DFT results

1. strontianite (strontium carbonate), (101) surface, outermost layer 2 O, subsurface SrC, from the bulk band edges: HSE surface electron affinity 0.3 eV
2. TlO4Br in Pnma, (001) surface, 7.6 Å film: DFT-LDA surface electron affinity 5.1 eV
3. orthorhombic barium vanadium sulfide(010) surface in Cmc21, outermost layer S, subsurface Ba, from the bulk band edges: HSE surface electron affinity 2.9 eV
4. WZ indium arsenide(21-30) surface, outermost layer InAs, subsurface InAs, from the bulk band edges: HSE surface electron affinity 4.7 eV; vs experiment: InAs (zincblende, F-43m): surface electron affinity 4.9 eV (298 K)
5. SnZnO2 in P-1, (001) surface, 4.4 Å film: HLE16 surface electron affinity 3.2 eV
6. Ag3In2(PO4)3(100) surface in C2/c, outermost layer O, subsurface O and O, from the bulk band edges: r²SCAN surface electron affinity 4.7 eV
7. Cs2PtH4 in P42/mnm, (100) surface, 12.2 Å film: GGA-PBEsol surface electron affinity 1.3 eV
8. alpha-boron suboxide(0001) surface, outermost layer 3 B, subsurface 3 B, from the bulk band edges: HSE surface electron affinity 5.0 eV